Calculated properties

CsBa₇Ir₁₂O₃₈ (R3), neutral V_O by DFT (r2SCAN) → change in net spin moment caused by a single vacancy 1.95 μB
Mg₃₀CdZnO₃₂ (P4/mmm) by r²SCAN with spin–orbit coupling → SOC-induced valence-band spin splitting 0.00 meV, valence-band spin-splitting strength αv 0.00 eV Å, conduction-electron spin splitting 0.00 meV, conduction-band spin-splitting constant α 0.00 eV Å
Al7BN8 (Cm), Cr on Al's site, site 4b at 0.34 0.24 0.17 by DD-RSH-CAM → charge-state transition level (0/−1) referenced to the VBM 3.83 eV, charge-state transition level (0/−1) under the CBM 2.14 eV, charge-state transition level (−1/−2) referenced to the VBM 5.24 eV, charge-state transition level (−1/−2) under the CBM 0.72 eV, charge-state transition level (−2/−3) referenced to the VBM 5.77 eV, charge-state transition level (−2/−3) under the CBM 0.19 eV
NiCu₂In₄Sn₂(0001) slab (P3̄m1), slab: large by DFT (r2SCAN) → r2SCAN-calculated adsorption energy E_ads for COOH -0.37 eV, r2SCAN-calculated adsorption energy E_ads for HCOO -1.28 eV, r²SCAN relative adsorption energy ΔΔE_ads(COOH − HCOO) 0.91 eV
SnPbC₃Si₃ (Pm) by optB88-vdW → calculated energy gap 0.00 eV
amorphous C58Si32B10 at 2.629 g/cm³ by r²SCAN+rVV10 (remark: a learned potential made the glass) → harmonic cV at 500 K 1.11 J/(g K), harmonic cV at 600 K 1.20 J/(g K)
C₁₃H₁₃NO₂S (P2₁) by r²SCAN+rVV10 → absolute value of the nuclear quadrupole coupling constant of sulfur 26.3 MHz, highest S NQR frequency 13.6 MHz
V₂Si (I4/mmm) by DFT (r2SCAN) → net magnetization 0.00 μB per atom